DFT results

r2SCAN meta-GGA predicts that monoclinic V6C5 (C2/m) has an energy above the hull (EAH) of 0.0 meV per atom, a cohesive energy of the solid of 6.67 eV/atom, a D(EF) of 0.56 per eV per atom, a γ_band of 14.6 mJ/(mol K²) and a theoretical density of 5.70 g/cc.
DFT (PBEsol) gives HfGeSe (P4/nmm) a 298.15 K entropy of 98.79 J/(mol K).
r2SCAN meta-GGA gives Sr₃Au₃Al (C2/m) an energy above the hull (EAH) of 29 meV per atom, a cohesive energy of the solid of 3.48 eV/atom, a D(EF) of 0.61 per eV per atom, a γ_band of 10.01 mJ/(mol K²), a theoretical density of 7.60 g/cc and a spin-orbit-corrected formation energy per atom of -0.745 eV/atom.
DFT (PBEsol) predicts that SiGe (P-3m1) has a 298.15 K entropy of 51.92 J/(mol K).
r2SCAN meta-GGA predicts that CaLaNi₁₇ (R3m) has an energy above the hull (EAH) of 20 meV per atom, a cohesive energy of the solid of 4.56 eV/atom, a D(EF) of 0.96 per eV per atom, a γ_band of 42.9 mJ/(mol K²) and a theoretical density of 8.19 g/cc.
r2SCAN meta-GGA gives SrPdAl₄ (Cmcm) an energy above the hull (EAH) of 67 meV per atom, a cohesive energy of the solid of 3.84 eV/atom, a D(EF) of 0.30 per eV per atom, a γ_band of 4.26 mJ/(mol K²) and a theoretical density of 4.22 g/cc.
r2SCAN meta-GGA gives Ag₃Sn alloyed with Pt at 4 of 18 Ag positions (remark: it fails the test of stability) a volume change on formation from the elements of -6.32 %, a heat of formation (ΔH_form) of -0.131 eV/atom and an energy relative to competing phases of 0.11 eV/atom.
DFT (PBEsol) gives Ba3SSe2 (Immm) a frequency of the lowest Γ-point optical mode (negative values denote imaginary frequencies) of 68.41 1/cm, a mean clamped-ion dielectric constant of 5.341, a linear CTE α_avg (300 K) of 13.13 ppm/K, a Grüneisen coefficient at a temperature of 300 K of 1.398, a constant-pressure heat capacity at 300 K of 148.44 J/(mol K) and a 298.15 K entropy of 263.40 J/(mol K).
r2SCAN+rVV10 gives amorphous (Nb₂O₅)₀.₃₄₂(WO₃)₀.₂₉₅(TiO₂)₀.₂₆₈(SiO₂)₀.₀₉₄ (remark: a learned potential made the glass) a vibrational contribution to the entropy at 300 K of 2.35 k_B per atom and a zero-point energy of 75.0 meV per atom.
r2SCAN meta-GGA gives Hf₂MnCo₂Al₅ (P4/mbm) an energy above the hull (EAH) of 51 meV per atom, a cohesive energy of the solid of 4.79 eV/atom, a D(EF) of 0.44 per eV per atom, a γ_band of 10.3 mJ/(mol K²), a theoretical density of 7.27 g/cc and a spin-orbit-corrected formation energy per atom of -0.459 eV/atom.
r2SCAN meta-GGA gives Al₃PAsSb (P3m1) a frequency of the lowest Γ-point optical mode (negative values denote imaginary frequencies) of 59.04 1/cm, a linear CTE α_avg (300 K) of 4.144 ppm/K, an in-plane (⊥ c) coefficient of linear thermal expansion at 300 K of 4.401 ppm/K, a c-axis coefficient of thermal expansion (CTE) at 300 K of 3.631 ppm/K, a Grüneisen coefficient at a temperature of 300 K of 0.586 and a constant-pressure heat capacity at 300 K of 131.34 J/(mol K).
r2SCAN+rVV10 gives BaAg₂AsTe₄ (I222) an energy above the hull (EAH) of 97 meV per atom, a cohesive energy of the solid of 3.19 eV/atom, a D(EF) of 0.42 per eV per atom, a γ_band of 7.92 mJ/(mol K²), a theoretical density of 6.08 g/cc and a spin-orbit-corrected formation energy per atom of -0.479 eV/atom.
r2SCAN meta-GGA gives MgCuAu₆ (P4/mmm) an energy above the hull (EAH) of 18 meV per atom, a cohesive energy of the solid of 3.47 eV/atom, a D(EF) of 0.31 per eV per atom, a γ_band of 5.84 mJ/(mol K²), a theoretical density of 15.8 g/cc and a spin-orbit-corrected formation energy per atom of -0.217 eV/atom.
PBEsol+DMFT gives Cu₇Ni (Fm-3m) an electronic heat capacity coefficient of 7.160 mJ/(mol K²).
r2SCAN meta-GGA gives SrPd₅P₂ (Immm) an energy above the hull (EAH) of 41 meV per atom, a cohesive energy of the solid of 4.36 eV/atom, a D(EF) of 0.66 per eV per atom, a γ_band of 12.40 mJ/(mol K²) and a theoretical density of 8.29 g/cc.
PET-OMAD-S (machine-learned potential) gives Sc₂SeS (R3m) a frequency of the lowest Γ-point optical mode (negative values denote imaginary frequencies) of 189.3 1/cm, a linear CTE α_avg (300 K) of 12.42 ppm/K, an in-plane (⊥ c) coefficient of linear thermal expansion at 300 K of 12.28 ppm/K, a c-axis coefficient of thermal expansion (CTE) at 300 K of 12.70 ppm/K, a Grüneisen coefficient at a temperature of 300 K of 1.737 and a constant-pressure heat capacity at 300 K of 93.20 J/(mol K).
r2SCAN meta-GGA predicts that ScPd₅Al₄ (P4/mmm) has an energy above the hull (EAH) of 48 meV per atom, a cohesive energy of the solid of 4.78 eV/atom, a D(EF) of 0.43 per eV per atom, a γ_band of 10.1 mJ/(mol K²) and a theoretical density of 7.64 g/cc.
r2SCAN meta-GGA gives SrY₂Ni₉ (R-3m) an energy above the hull (EAH) of 74 meV per atom, a cohesive energy of the solid of 4.53 eV/atom, a D(EF) of 0.72 per eV per atom, a γ_band of 20.4 mJ/(mol K²) and a theoretical density of 7.57 g/cc.
r2SCAN+U gives SrCo2F6 (P-31m) a heat capacity at constant volume (50 K) of 43.2 J/(mol K), a heat capacity at constant volume (100 K) of 101.7 J/(mol K), a heat capacity at constant volume (200 K) of 170.1 J/(mol K), a heat capacity at constant volume (298 K) of 196.2 J/(mol K), a heat capacity at constant volume (600 K) of 216.9 J/(mol K) and a heat capacity at constant volume (1000 K) of 221.4 J/(mol K).
r2SCAN+rVV10 predicts that SnGeTeSe (R3m) has an energy above the hull (EAH) of 91 meV per atom, a cohesive energy of the solid of 3.37 eV/atom, a D(EF) of 0.06 per eV per atom, a γ_band of 0.60 mJ/(mol K²), a theoretical density of 5.49 g/cc and a spin-orbit-corrected formation energy per atom of -0.176 eV/atom.
PBEsol+DMFT at 600 K with a fixed double counting gives Hf₂CoAs (P2₁/m) a magnetic-ion character at the poorer band edge in DMFT, set to 0 if gapless or if a wide band determines the gap of 0.00 % and an electronic heat capacity coefficient by DMFT of 6.60 mJ/(mol K²).
DFT (PBEsol) gives HfSnSe (P4/nmm) a 298.15 K entropy of 115.92 J/(mol K).
r2SCAN meta-GGA predicts that Ti₃NbSn₂C₂ (P3m1) has an energy above the hull (EAH) of 0.0 meV per atom, a cohesive energy of the solid of 6.00 eV/atom, a D(EF) of 0.49 per eV per atom, a γ_band of 9.28 mJ/(mol K²), a theoretical density of 6.86 g/cc and a spin-orbit-corrected formation energy per atom of -0.724 eV/atom.
r2SCAN+rVV10 gives amorphous (HfO₂)₀.₅₆₅(ZrO₂)₀.₃₀₅(Al₂O₃)₀.₀₇₃(Nb₂O₅)₀.₀₅₆ (remark: a learned potential made the glass) a vibrational contribution to the entropy at 300 K of 2.27 k_B per atom and a zero-point energy of 70.9 meV per atom.
r2SCAN meta-GGA predicts that Sc₂Ir₅SiB₂ (P4/mbm) has an energy above the hull (EAH) of 0.0 meV per atom, a cohesive energy of the solid of 7.00 eV/atom, a D(EF) of 0.24 per eV per atom, a γ_band of 5.6 mJ/(mol K²), a theoretical density of 13.94 g/cc and a spin-orbit-corrected formation energy per atom of -0.902 eV/atom.
PBEsol+DMFT predicts that Nb₆PdAu (Pm-3) has an electronic heat capacity coefficient of 36.720 mJ/(mol K²).
r2SCAN meta-GGA predicts that La2Cu3AuGe4 (P-4m2) has an energy above the hull (EAH) of 25 meV per atom, a cohesive energy of the solid of 4.43 eV/atom, a D(EF) of 0.33 per eV per atom, a γ_band of 7.7 mJ/(mol K²), a theoretical density of 8.44 g/cc and a spin-orbit-corrected formation energy per atom of -0.593 eV/atom.
r2SCAN+U predicts that DyVO3 (Pnma) has a vibrational contribution to the entropy at 50 K of 6.0 J/(mol K), a vibrational contribution to the entropy at 100 K of 22.0 J/(mol K), a vibrational contribution to the entropy at 200 K of 60.5 J/(mol K), a vibrational contribution to the entropy at 298 K of 94.5 J/(mol K), a vibrational contribution to the entropy at 600 K of 170.0 J/(mol K) and a vibrational contribution to the entropy at 1000 K of 231.0 J/(mol K).
r2SCAN+U gives FeInF₆ (R-3) a heat capacity at constant volume (50 K) of 33.6 J/(mol K), a heat capacity at constant volume (100 K) of 84.0 J/(mol K), a heat capacity at constant volume (200 K) of 141.6 J/(mol K), a heat capacity at constant volume (298 K) of 167.2 J/(mol K), a heat capacity at constant volume (600 K) of 190.4 J/(mol K) and a heat capacity at constant volume (1000 K) of 196.0 J/(mol K).
r2SCAN meta-GGA gives Rh₆In₂C (Fm-3m) an energy above the hull (EAH) of 0.0 meV per atom, a cohesive energy of the solid of 5.27 eV/atom, a D(EF) of 0.71 per eV per atom, a γ_band of 15.12 mJ/(mol K²) and a theoretical density of 11.2 g/cc.
r2SCAN meta-GGA gives Tm6Co30P19 (P-6) an energy above the hull (EAH) of 7 meV per atom, a D(EF) of 0.33 per eV per atom, a γ_band of 42.9 mJ/(mol K²), a theoretical density of 8.65 g/cc and a M_tot (excl. 4f) of 8.81 μB per formula unit.
PET-OMAD-S (machine-learned potential) gives Mg2AgAlTe4 (I-42m) a frequency of the lowest Γ-point optical mode (negative values denote imaginary frequencies) of 40.59 1/cm, a linear CTE α_avg (300 K) of 5.782 ppm/K, a Grüneisen coefficient at a temperature of 300 K of 0.560, a constant-pressure heat capacity at 300 K of 188.80 J/(mol K) and a 298.15 K entropy of 321.52 J/(mol K).